Calculated properties

Ag2 Al1 Ga1 S4 (I-4, no. 82), H interstitial (H_i) by HSE => transition level above valence band (+1/-1) 1.99 eV, transition level below conduction band (+1/-1) 0.72 eV
Sr2V2O7 (distrontium divanadate) (C2/m, no. 12), F dopant on an O site (F_O), site 4i at 0.37 0 0.71 by r2SCAN with HSE06 band edges (remark: further charges may be stable) => transition level above valence band (+1/0) 3.10 eV, transition level below conduction band (+1/0) 1.79 eV